Computed values

r²SCAN predicts that monoclinic KRbTeBr4I2 [Cm, #8] has a cell volume V of 696.2 Å³ and a number of formula units Z of 2.

r2SCAN+D4 gives rhombohedral AgP3Se6 [R3, #146] a cell volume V (hexagonal axes, Z = 3) of 715.2 Å³.